DFT results

Hg3MgSeTe3 (space group R3m); B3PW91; calculated minimum direct energy gap 0.993 eV
Al3GaIn2P6 (space group C222); HSE06; calculated minimum direct energy gap 2.470 eV
Cu2InAlS4 (space group I-42m); HISS; calculated minimum direct energy gap 2.439 eV; hole conductivity effective mass (directional harmonic mean) 0.569 m0; arithmetic mean of the Voigt and Reuss shear moduli 33.62 GPa; Hill-averaged Young's modulus 88.41 GPa; stiffness matrix element C11 109.9 GPa; stiffness matrix element C12 71.68 GPa
Mg2SSe (space group P-4m2), -2.4% strain applied along the [001] axis; MGGAC; calculated minimum direct energy gap 4.177 eV
Al3GaInN5 (space group R3m), under biaxial strain of +3% in the (0001) plane; CAM-B3LYP (remark: doubtful: the k-mesh, or the interpolation on it, may be too coarse); calculated minimum direct energy gap 6.258 eV
orthorhombic Sb2Se3 (space group Pnma), -2% biaxial strain in the (010) plane; PBEsol+D3(BJ); calculated minimum direct energy gap 0.836 eV [experiment: unstrained Sb2Se3 (orthorhombic, Pnma): smallest direct gap 1.17 eV (298 K)]
Li2TiF6 (lithium hexafluorotitanate) (space group P-31m); HSE06; calculated minimum direct energy gap 6.889 eV
Cd4S5Te2Zn3 (space group R3m), at a pressure of 1.5 GPa; HISS; calculated minimum direct energy gap 0.816 eV